crystal & space group & method & mean atomic volume [Å³/atom] \\
\hline
NiZrAs & P6$_3$/mmc & r2SCAN & 16 \\